DFT results

Calculations on the (100) surface of Ti3Au4 in I4/mmm (6.7 Å film) with GGA-PBEsol yield a workfunction of 4.05 eV. With r²SCAN, we obtain for the (001) facet of Zr2PdH2 (zirconium palladium hydride) in I4/mmm (Zr-terminated, with 2 H beneath) a workfunction of 4.42 eV. With GGA-PBEsol, we obtain for the (013) surface of WPd2 in Immm a workfunction of 5.06 eV. Calculations on the (211) facet of Y-Pt-Ga compound Y6Pt13Ga4 in Im-3m (terminated by 2 Pt, with Pt beneath) with r²SCAN yield a workfunction of 3.84 eV.